Computed values

r2SCAN+rVV10 predicts that BaB38N38 (space group P-1, triclinic) has a cell volume per atom of 12 Å³/atom.
r2SCAN+rVV10 predicts that trigonal Sc2C(0001) on fluorite CaF2(111) has a minimum interfacial distance of 2.22 angstrom and an interfacial dipole of 2.53 eV.
r2SCAN+D4 predicts that Th2Se5 (space group Pbcn, orthorhombic) has an E_f of -1.8 eV per atom.
r²SCAN predicts that La2Ni2Zn (space group Immm) has a room-temperature resistivity of 78 uOhm cm.
r²SCAN gives the (112) face of Mg2ZnMoN4 (space group I-42m, tetragonal) (terminated by N over Mg2ZnMo, from the bulk band edges) a conduction band minimum below the vacuum level of 4.7 eV.
HSE06+SOC predicts that electron transport in ScMo2O7F (space group P2/c, monoclinic) has a Seebeck coefficient (1e+18 cm⁻³ doping, 300 K) of -601 μV K⁻¹, a Seebeck coefficient (1e+19 cm⁻³ doping, 300 K) of -403 μV K⁻¹, a Seebeck coefficient (1e+20 cm⁻³ doping, 300 K) of -206 μV K⁻¹ and a Seebeck coefficient (1e+21 cm⁻³ doping, 300 K) of -38 μV K⁻¹.
r²SCAN gives AuO (space group P2_1/c, monoclinic) a 44 component of the elastic stiffness tensor in Voigt notation of 25.4 GPa, a 55 component of the elastic stiffness tensor in Voigt notation of 33.2 GPa, a 66 component of the elastic stiffness tensor in Voigt notation of 57.6 GPa, a 15 component of the elastic stiffness tensor in Voigt notation of 2.4 GPa, a 25 component of the elastic stiffness tensor in Voigt notation of 1.0 GPa and a 35 component of the elastic stiffness tensor in Voigt notation of -14.7 GPa.
r2SCAN+rVV10 predicts that cubic YZn(110) on fcc Au(110), lattice match 2 has a work of separation per unit area of 3.21 J/m², a minimum interfacial distance of 2.66 angstrom and a contact potential difference (CPD) of -1.26 eV.
HSE06 gives Pd5Ag2Se (space group I4mm, tetragonal) an E_f of -0.2 eV per atom.
HSE06 predicts that Tl3Lu2CuCd3Zn3Mn2S13 (space group Cm) has a calculated E_g of 1.2 eV.
revPBE+D3 predicts that SbSeI (space group Pnma) has an E_f of -0.3 eV per atom. In experiments on it, the formation enthalpy is -22.3 kcal/mol (vapour pressure measurement).
PBEsol predicts that WMoO6 (space group R3m) (+2% uniaxial strain along [0001], other dimensions held) (remark: doubtful: two programs disagree under PBEsol) has a lowest zone-centre optic mode frequency (negative when imaginary) of 50.96 cm⁻¹.
r2SCAN+rVV10 predicts that cubic Cu3TaS4(100) on cubic MgAl2O4(100), lattice match 2 has a minimum interfacial distance of 1.94 angstrom.
r2SCAN+SOC predicts that holes in Hg3SeS2 (space group Cmc21) (remark: The undoped crystal's own electrons and holes change the coefficient by 10 μV/K or more up to 10¹⁹ per cm³ at 300 K, up to 10²⁰ at 600 K and up to 10²⁰ at 900 K, and the second set's often at heavier doping and lower temperature too. Those values, of which some even have their sign reversed, hang on the gap, and on giving electrons and holes the same relaxation time. r2SCAN can close a real gap. HSE06 gives these bands a gap of 0.23 eV) has a peak thermoelectric power factor per relaxation time at room temperature of 7.4 ×10¹⁰ W/(m K² s), a peak thermoelectric power factor per relaxation time at 600 K of 24 ×10¹⁰ W/(m K² s) and a peak thermoelectric power factor per relaxation time at 900 K of 41 ×10¹⁰ W/(m K² s).
BLYP gives AgBGe4N4 (space group P-43m) a directionally averaged hole effective mass (harmonic mean) of 1.148 m₀.
HSE06 predicts that the (10-11) face of CaMg2Bi2 (space group P-3m1, trigonal) (terminated by Mg over Bi, from the bulk band edges) has a conduction band minimum below the vacuum level of 2.7 eV.
r²SCAN gives Hf3Rh4Al (space group P4/mmm, tetragonal) a DOS at E_F with SOC of 0.59 per eV per atom and a cohesion energy calculated with SO coupling of 6.29 eV per atom.
HSE06 gives NaCa3RhO6 (space group R-3c, rhombohedral) a calculated min. direct gap of 1.42 eV.
r²SCAN gives CoSn2Si2 (space group Pmmn) a net magnetization of 0.0 Bohr magnetons per atom.
SevenNet-l3i5 (machine-learned potential) gives NaRbK2OI2 (space group I4mm, tetragonal) an E_f of -1.4 eV per atom.
r2SCAN+rVV10 gives Rb2NaAgCl5 (space group Cmc2_1, orthorhombic) a net magnetization of 0.0 Bohr magnetons per atom.
r²SCAN gives the (10-12) face of TmCuSi (space group P6_3/mmc, hexagonal) (terminated by CuSi over 2 Tm) a vertical relaxation of surface copper (negative towards the centre of the slab) of -0.77 angstrom and a vertical relaxation of surface silicon (negative towards the centre of the slab) of -0.31 angstrom.
HSE06 predicts that Sn3P4 (space group P-43m, cubic) has a calculated E_g (direct) of 1.571 eV and a directionally averaged hole effective mass (harmonic mean) of 0.395 m₀.
r2SCAN+rVV10 gives TlIn2PaCl8 (space group P2/m) a cell volume per atom of 32 Å³/atom.
r2SCAN+SOC gives KMgSb (space group P4/nmm, tetragonal) an a-axis electrical conductivity per relaxation time σ/τ of the undoped material at 900 K of 0.00062 ×10¹⁸ per Ω m s and an intrinsic electrical conductivity in the c direction divided by the relaxation time at 900 K of 7e-05 ×10¹⁸ per Ω m s.
HSE06 predicts that KLiPa2Se5 (space group I4/mcm) has a calculated min. direct gap of 0.75 eV.
r2SCAN with HSE06 band edges gives Na on Pb's site in NaPbB5O9 (space group P21/c) (in the growth that favours it most) (remark: further charges may be stable) a defect formation energy at mid-gap of 0.06 eV.
r²SCAN gives Y6PtP2S3 (space group C2/m) an Im ε_inter at ħω = 3 eV of 5.5 and an Im ε_inter at ħω = 5 eV of 7.2.
r²SCAN gives Zr4AlN2 (space group Cmcm, orthorhombic) a 44 component of the elastic stiffness tensor in Voigt notation of 88.8 GPa, a 55 component of the elastic stiffness tensor in Voigt notation of 120 GPa and a 66 component of the elastic stiffness tensor in Voigt notation of 143 GPa.
HSE06+SOC predicts that valence-band holes in BaAlGeF (space group P4/nmm, tetragonal) has a peak thermoelectric power factor per relaxation time at room temperature of 13 ×10¹⁰ W/(m K² s), a peak thermoelectric power factor per relaxation time at 600 K of 17 ×10¹⁰ W/(m K² s) and a peak thermoelectric power factor per relaxation time at 900 K of 21 ×10¹⁰ W/(m K² s).
PBEsol+SOC gives LiLaSn2 (space group Cmcm) a plasma frequency ω_p of 2.9 eV, a square root of the mean-square Fermi velocity of 0.52 ×10⁶ m/s, an ω_log of 8.5 meV, a λ-weighted rms phonon frequency √⟨ω²⟩ of 13 meV, a λ⟨(ħω)²⟩ of 60 meV² and a phonon energy at 50% of the integrated e-ph coupling strength λ of 8.5 meV.
r2SCAN+rVV10 gives C7H8Cu2N16 (space group P-1, triclinic) a minimum C–H interatomic distance of 1.08 angstrom, a shortest N–N distance of 1.14 angstrom, a minimum C–N interatomic distance of 1.34 angstrom and a minimum Cu–N interatomic distance of 1.93 angstrom.